Computed values

- PuBa2O3N (space group Immm): r2SCAN meta-GGA net spin moment 0.0 μB per atom
- langbeinite (sulfate of potash magnesia): HSE06 hybrid DFT net spin moment 0.0 μB per atom
- ZrTaMn (space group Imma): r2SCAN meta-GGA net spin moment 0.0 μB per atom
- InFeIr2 (space group P4/mmm), P4/mmm order with 67% unlike pairs: DFT (PBEsol) net spin moment 1.0 μB per atom
- SnAgCe (space group P63mc): r2SCAN meta-GGA net spin moment 0.0 μB per atom
- Mn13Ta14Zr3 (space group P4/mmm): r2SCAN meta-GGA net spin moment 0.0 μB per atom
- Ru3TaC (space group Pm-3m): revTPSS net spin moment 0.0 μB per atom
- epsilon-iron monosilicide (space group P213): r2SCAN meta-GGA (remark: the magnetic order is undecided) net spin moment 0.0 μB per atom [experiment: FeSi (phase not stated): saturation moment per atom = 0.1 μB (5 K, disordered alloy, per Fe atom, magnetisation measurements)]
- Zr19N20 (space group R-3m): r2SCAN meta-GGA net spin moment 0.0 μB per atom
- SnZn2SiN4 (space group P42/nnm): r2SCAN+rVV10 net spin moment 0.0 μB per atom
- K2ScNpS4 (space group P2/m): r2SCAN+rVV10 net spin moment 0.5 μB per atom
- enargite (Cu3AsS4): r2SCAN+rVV10 net spin moment 0.0 μB per atom
- CaIrO3, (001) film, about 10 Å thick, with Se for the outermost O: r2SCAN meta-GGA net spin moment 0.1 μB per atom
- In4Pt2Ac (space group Pnma): DFT (PBEsol) net spin moment 0.0 μB per atom
- Na5Bi2Ti4Nb3O7F28 (space group P1): r2SCANh net spin moment 0.0 μB per atom
- HgAg2GeO4 (space group Fmm2): r2SCAN meta-GGA net spin moment 0.0 μB per atom